Computed values

formula, symmetry, functional, result
Cd2Ca2P3, "C2/m, #12", HSE06, volume of the unit cell 628.4 Å³; number of atoms in the cell 28; volume per atom 22.44 Å³
Ge5C, "P2/m, #10", SevenNet-l3i5 (machine-learned potential), volume of the unit cell (12 atoms) 232.3 Å³